DFT results

| compound | symmetry | method | result |
|---|---|---|---|
| Fe3Co4 | R-3m | r²SCAN | unscreened plasma energy of free electrons 6.91 eV; least unscreened plasma energy over polarisations 6.75 eV; lowest plasmon 6.95 eV; plasmonic quality −ε1/ε2 at 633 nm 0.23; sunlight absorbed by an opaque piece 34 %; daylight through a 10 nm film 25 % |
| Ba3Pd2Ge4 | C2/m | r²SCAN | unscreened plasma energy of free electrons 3.04 eV; least unscreened plasma energy over polarisations 0.90 eV; lowest plasmon 11.07 eV; sunlight absorbed by an opaque piece 53 %; daylight through a 10 nm film 43 %; width of hyperbolic range 0.10 eV |
| Zr₂MgSc₃ | P4/mmm, no. 123 | r²SCAN | unscreened plasma energy of free electrons 3.15 eV; least unscreened plasma energy over polarisations 2.00 eV; lowest plasmon 13.95 eV; plasmonic quality −ε1/ε2 at 633 nm 0.22; sunlight absorbed by an opaque piece 39 %; daylight through a 10 nm film 27 % |
| In₈CuSr₂ | P4/mmm, no. 123 | r²SCAN | unscreened plasma energy of free electrons 5.55 eV; least unscreened plasma energy over polarisations 4.53 eV; lowest plasmon 11.31 eV; plasmonic quality −ε1/ε2 at 633 nm 1.3; sunlight absorbed by an opaque piece 21 %; daylight through a 10 nm film 22 % |
| ZnPt₄Ti₂Mg | R-3m, no. 166 | r²SCAN | unscreened plasma energy of free electrons 5.17 eV; lowest plasmon 11.79 eV; plasmonic quality −ε1/ε2 at 633 nm 0.08; sunlight absorbed by an opaque piece 41 %; daylight through a 10 nm film 34 %; width of hyperbolic range 0.00 eV |
| Ga₃ZnIr₂Ca₂ | Cm, no. 8 | r²SCAN | unscreened plasma energy of free electrons 4.37 eV; least unscreened plasma energy over polarisations 2.05 eV; lowest plasmon 14.11 eV; plasmonic quality −ε1/ε2 at 633 nm 0.73; sunlight absorbed by an opaque piece 39 %; daylight through a 10 nm film 36 % |
| RhMn₂ | Cmcm, no. 63 | r²SCAN | unscreened plasma energy of free electrons 3.61 eV; least unscreened plasma energy over polarisations 2.22 eV; lowest plasmon 10.57 eV; sunlight absorbed by an opaque piece 41 %; daylight through a 10 nm film 15 %; width of hyperbolic range 0.00 eV |
| La2Pd6GaSi | Pmmn | r²SCAN | unscreened plasma energy of free electrons 3.16 eV; least unscreened plasma energy over polarisations 2.85 eV; lowest plasmon 10.27 eV; plasmonic quality −ε1/ε2 at 633 nm 0.25; sunlight absorbed by an opaque piece 42 %; daylight through a 10 nm film 30 % |
| Ru₄NbTi₃ | Pmmm, no. 47 | r²SCAN | unscreened plasma energy of free electrons 4.43 eV; least unscreened plasma energy over polarisations 3.88 eV; lowest plasmon 10.79 eV; sunlight absorbed by an opaque piece 43 %; daylight through a 10 nm film 11 %; width of hyperbolic range 0.00 eV |
| ScSbTe | I4/mmm, no. 139 | r2SCAN+rVV10 | unscreened plasma energy of free electrons 3.56 eV; least unscreened plasma energy over polarisations 0.64 eV; lowest plasmon 16.41 eV; sunlight absorbed by an opaque piece 45 %; daylight through a 10 nm film 28 %; width of hyperbolic range 0.61 eV |
| Al₅Ag₇Y | Imm2, no. 44 | r²SCAN | unscreened plasma energy of free electrons 4.05 eV; least unscreened plasma energy over polarisations 3.89 eV; lowest plasmon 11.61 eV; plasmonic quality −ε1/ε2 at 633 nm 0.24; sunlight absorbed by an opaque piece 34 %; daylight through a 10 nm film 20 % |
| ZnFe₄Zr₅ | P4/mmm, no. 123 | r²SCAN | unscreened plasma energy of free electrons 3.03 eV; least unscreened plasma energy over polarisations 1.91 eV; lowest plasmon 15.67 eV; sunlight absorbed by an opaque piece 42 %; daylight through a 10 nm film 21 %; width of hyperbolic range 0.00 eV |
| Ir₆ZrSi₄ | P-6m2, no. 187 | r²SCAN | unscreened plasma energy of free electrons 2.57 eV; least unscreened plasma energy over polarisations 2.35 eV; sunlight absorbed by an opaque piece 51 %; daylight through a 10 nm film 22 %; mean interband ε2 from 800 to 2500 nm 23 |
| Pd₆Mg₂P | Immm, no. 71 | r²SCAN | unscreened plasma energy of free electrons 3.82 eV; least unscreened plasma energy over polarisations 3.54 eV; lowest plasmon 16.52 eV; plasmonic quality −ε1/ε2 at 633 nm 0.54; sunlight absorbed by an opaque piece 39 %; daylight through a 10 nm film 37 % |
| AcEuS₂ | P4/mmm, no. 123 | r2SCAN+rVV10 | unscreened plasma energy of free electrons 3.94 eV; lowest plasmon 2.19 eV; width of clear window above plasmon 0.00 eV; plasmonic quality −ε1/ε2 at 633 nm 0.97; sunlight absorbed by an opaque piece 49 %; daylight through a 10 nm film 86 % |
| ZnRuNiTi | Pmmm, no. 47 | r²SCAN | unscreened plasma energy of free electrons 2.82 eV; least unscreened plasma energy over polarisations 2.45 eV; lowest plasmon 14.82 eV; sunlight absorbed by an opaque piece 41 %; daylight through a 10 nm film 13 %; width of hyperbolic range 0.00 eV |